Calculated properties

According to PET-MAD, on structures that it relaxed and DFT didn't, Ba2 Li1 Sn1 (001) (Pnma) (remark: on (001), next to Ba, Li and Sn) has a co-adsorption energy of neighbouring N2 fragments from a machine-learning interatomic potential at its own optimised geometries of -0.27 eV.